When the Al–Zr complex (Al_Sc–Zr_Sc) in bixbyite scandium oxide is calculated with HSE, the total magnetic moment in charge state +1 is 0 Bohr magnetons, the total magnetic moment in charge state 0 is 1 Bohr magnetons and the total magnetic moment in charge state -1 is 0 Bohr magnetons.
We ran r2SCAN with HSE06 band edges on a missing Nd atom (v_Nd) in NdEr₃S₆ (#11) (remark: further charges may be stable; 4f levels left out) and found that its (+/-) charge transition level above the VBM is 0.61 eV, its (+/-) charge transition level below the CBM is 1.19 eV, its (-/3-) charge transition level above the VBM is 0.95 eV and its (-/3-) charge transition level below the CBM is 0.85 eV.
When Ag₃In₂Ga₂ (#12) is calculated with r²SCAN, the Ga–Ga nearest-neighbor distance is 2.61 Å, the nearest-neighbour Ag–Ga distance is 2.74 Å and the nearest-neighbour Ag–In distance is 2.81 Å.
We ran r2SCAN+rVV10 on a-Hf-Zr-O-N (cation ratio Hf:Zr = 87:13, N/(N+O) = 0.06) (remark: a learned potential made the glass) and found that its Cahill minimum lattice thermal conductivity at 300 K is 0.92 W m-1 K-1, its Cahill-Pohl minimum thermal conductivity at high temperature is 1.0 W m-1 K-1, its longitudinal sound velocity is 4.87 km/s and its shear wave speed is 2.51 km/s.
When Sn₆S₅Se (#164) is calculated with MACE-MPA-0 (machine-learned potential), the volume per atom is 26 Å³ per atom.
When La₂CuAlS₅ (#36) is calculated with r²SCAN, the F_vib including zero-point energy at 50 K is 37 meV/atom, the F_vib including zero-point energy at 100 K is 34 meV/atom, the F_vib including zero-point energy at 200 K is 17 meV/atom, the F_vib including zero-point energy at 298 K is -10 meV/atom, the F_vib including zero-point energy at 600 K is -133 meV/atom and the F_vib including zero-point energy at 1000 K is -356 meV/atom.
When KErTe₂ (#166) is calculated with r²SCAN (remark: 4f moments left out), the net magnetic moment μ is 0.0 Bohr magnetons per atom.
When MgRuRh₆ (#123) is calculated with r²SCAN, the ρλ along the worst axis is 12.5 ×10⁻¹⁶ Ω m².